First-principles data

crystal  symmetry  method  remark  result  experiment
Sr2Ca2Bi2S  I4/mmm, No. 139  r2SCAN+rVV10  -  energy above the ground-state hull 0.0 meV atom⁻¹; cohesive energy of the solid 3.86 eV/atom; mass density 4.99 g/cc; SOC-corrected formation energy -1.479 eV/atom  -
vacancy-ordered double perovskite Cs2TeI6  -  r2SCAN+rVV10  -  energy above the ground-state hull 0.0 meV atom⁻¹; cohesive energy of the solid 2.37 eV/atom; mass density 4.81 g/cc; SOC-corrected formation energy -0.941 eV/atom  density 4.7 g/cm³ (cubic)
TlAgPuBr6  P-31c, No. 163  r2SCAN+U  -  energy above the ground-state hull 30 meV atom⁻¹; mass density 5.24 g/cc  -
ZnTiAs2O6  Cm  r2SCAN meta-GGA  -  energy above the ground-state hull 76 meV atom⁻¹; cohesive energy of the solid 4.80 eV/atom; mass density 4.37 g/cc  -
RbTlSe2  I4/mcm  r2SCAN+rVV10  -  energy above the ground-state hull 0.0 meV atom⁻¹; cohesive energy of the solid 2.96 eV/atom; mass density 6.10 g/cc; SOC-corrected formation energy -0.812 eV/atom  -
LiBaSmS3  Pnma  r2SCAN meta-GGA  4f levels left out  energy above the ground-state hull 0.0 meV atom⁻¹; mass density 4.39 g/cc  -
C4H3AgN2O  P2_1/c, No. 14  r2SCAN+rVV10  -  energy above the ground-state hull 249 meV atom⁻¹; cohesive energy of the solid 4.98 eV/atom; mass density 3.13 g/cc  -
VO(H2PO4)2  P4/ncc, No. 130  r2SCAN+U  -  energy above the ground-state hull 0.0 meV atom⁻¹; mass density 2.74 g/cc  -
RbAg2ICl6  P1  r2SCAN+rVV10  -  energy above the ground-state hull 82 meV atom⁻¹; cohesive energy of the solid 2.49 eV/atom; mass density 3.79 g/cc; SOC-corrected formation energy -0.836 eV/atom  -
C18H36F6N4NiO6S4  P-1  r2SCAN+rVV10  -  energy above the ground-state hull 233 meV atom⁻¹; cohesive energy of the solid 4.23 eV/atom; mass density 1.77 g/cc  -
Li2CuCl3  Imm2, No. 44  r2SCAN meta-GGA  -  energy above the ground-state hull 22 meV atom⁻¹; cohesive energy of the solid 3.38 eV/atom; mass density 2.55 g/cc  -
Pb5Bi2Po2S6  P-3m1, No. 164  r2SCAN+rVV10  -  energy above the ground-state hull 2 meV atom⁻¹; cohesive energy of the solid 3.46 eV/atom; mass density 8.04 g/cc; SOC-corrected formation energy -0.418 eV/atom  -
KTl3Th2Te6  C2/m, No. 12  r2SCAN+rVV10  -  energy above the ground-state hull 49 meV atom⁻¹; cohesive energy of the solid 3.99 eV/atom; mass density 6.96 g/cc; SOC-corrected formation energy -0.978 eV/atom  -
NaZnAsO4  P6_3, No. 173  r2SCAN meta-GGA  -  energy above the ground-state hull 0.0 meV atom⁻¹; cohesive energy of the solid 4.10 eV/atom; mass density 3.96 g/cc  -
C9H6N2O3  P21/c  r2SCAN+rVV10  -  energy above the ground-state hull 487 meV atom⁻¹; cohesive energy of the solid 5.10 eV/atom; mass density 1.66 g/cc  -
C10H10ClN3O2S  P-1  r2SCAN+rVV10  -  energy above the ground-state hull 357 meV atom⁻¹; cohesive energy of the solid 4.72 eV/atom; mass density 1.63 g/cc  -
hilgenstockite (Ca4O(PO4)2)  -  r2SCAN meta-GGA  -  energy above the ground-state hull 0.0 meV atom⁻¹; cohesive energy of the solid 5.86 eV/atom; mass density 3.09 g/cc  density 3.1 g/cm³ (ceramic, described as dense)
AuIrF6  P-1  r2SCAN meta-GGA  -  energy above the ground-state hull 31 meV atom⁻¹; cohesive energy of the solid 3.38 eV/atom; mass density 7.34 g/cc; SOC-corrected formation energy -1.416 eV/atom  -
TaFeOsAl  F-43m, No. 216  r2SCAN meta-GGA  -  energy above the ground-state hull 7 meV atom⁻¹; cohesive energy of the solid 6.55 eV/atom; mass density 13.58 g/cc; SOC-corrected formation energy -0.464 eV/atom  -
Tl2Sc2ZrSe6  C2/m, No. 12  r2SCAN+rVV10  -  energy above the ground-state hull 1 meV atom⁻¹; cohesive energy of the solid 4.70 eV/atom; mass density 5.87 g/cc; SOC-corrected formation energy -1.458 eV/atom  -
Na4WO5  P-1, No. 2  r2SCAN meta-GGA  -  energy above the ground-state hull 0.0 meV atom⁻¹; cohesive energy of the solid 4.82 eV/atom; mass density 4.98 g/cc; SOC-corrected formation energy -2.170 eV/atom  -
FeSnCl4  P2_1/c, No. 14  r2SCAN+U+rVV10  -  energy above the ground-state hull 26 meV atom⁻¹; mass density 3.49 g/cc; SOC-corrected formation energy -1.148 eV/atom  -
Sr2VWO6  C2/m, No. 12  r2SCAN+U  -  energy above the ground-state hull 0.0 meV atom⁻¹; mass density 6.82 g/cc  -
RaSrPb2O6  Pmc2_1, No. 26  r2SCAN meta-GGA  -  energy above the ground-state hull 20 meV atom⁻¹; cohesive energy of the solid 4.47 eV/atom; mass density 8.76 g/cc; SOC-corrected formation energy -1.820 eV/atom  -